DFT results

Crystal; Space group; Method; Remark; Magnetic moment per atom [μB per atom]
CdZrO3; R3c; r²SCAN; -; 0.00
BeGa2O4; Fd-3m; r²SCAN; -; 0.00
Cd2 Rb2 Sb1 Sn1; P4mm; r²SCAN; -; 0.00
Cr1 Mg1 O3; P-1; r2SCAN+U; the magnetic order is undecided; 0.40